a film of HfB<sub>2</sub>(10-11) [P6/mmm] on KZnF<sub>3</sub>(100) [Pm-3m] was studied in r²SCAN+rVV10, where its minimum atom–atom distance between film and substrate equals 2.06 Å and its interface dipole barrier equals 0.113 eV. Within r²SCAN+rVV10, I-43d Sc4C3(100) on Pbca HfO2(010) is found to have a minimum atom–atom distance between film and substrate of 1.98 Å. a film of SiC<sub>2</sub>N<sub>4</sub>(111) [Pn-3m] on SnTe(111) [Fm-3m] was studied in r²SCAN+rVV10, where its minimum atom–atom distance between film and substrate equals 2.31 Å. Fm-3m PtSn2(110) on Cmce KO(010) was studied in r²SCAN+rVV10, where its minimum atom–atom distance between film and substrate equals 3.35 Å and its interface dipole barrier equals 1.84 eV.